Compound	Space group	System	Method	Remark	Result
monoclinic GeAsP	P2₁	holes	HSE06 + SOC	-	maximum power factor per unit relaxation time (PF/τ) at 300 K 19 ×10¹⁰ W/(m K² s); maximum power factor per unit relaxation time (PF/τ) at 600 K 50 ×10¹⁰ W/(m K² s); maximum power factor per unit relaxation time (PF/τ) at 900 K 83 ×10¹⁰ W/(m K² s)
Ag2AuI4	P-42m	-	r2SCAN+rVV10	-	minimum Au–I interatomic distance 2.74 Å; minimum Ag–I interatomic distance 2.78 Å
Mg2NiO3	Immm	-	DFT (PBEsol)	doubtful	reciprocal of the direction-averaged inverse hole effective mass 1.472 m_0
orthorhombic Li₂PtH₂	Immm	-	DFT (r2SCAN)	-	hyperbolic window width 2.71 eV; mean imaginary dielectric constant ε₂ due to interband transitions at wavelengths of 800 to 2500 nm 23